Computed values

Calculations on the gadolinium gallium oxide Gd₃GaO [Pm3̄m, No. 221] with PBEsol+U (remark: not the ground state) yield a cell volume (5 atoms) of 105.2 Å³ and a volume per atom of 21.04 Å³.
With WC, we obtain for TlMgO₆Br [P312, No. 149] a cell volume of 105.3 Å³ and a number of atoms in the cell of 9.
Calculations on Pt4Co2PdNi [Amm2] with PET-OMat-S (machine-learned potential) yield a cell volume (16 atoms) of 224.4 Å³.
With PBEsol, we obtain for AuSn2Bi [C2/m] a cell volume of 209.4 Å³, a number of atoms in the cell of 8 and a volume per atom of 26.17 Å³.